Compound  Space group  Case  Theory  Formation energy with the Fermi level at midgap [eV]
BaAl4O7  Pmn2_1  substitutional fluorine on the oxygen site (FO), 4b site (0.13, 0.73, 0.83), under growth conditions most favorable to the defect  r2SCAN with HSE06 band edges  -0.61
tungstenite (WS2)  P6_3/mmc  substitutional vanadium on the tungsten site, defect formation energy minimized over growth conditions  r2SCAN+rVV10 with HSE06 band edges  -0.39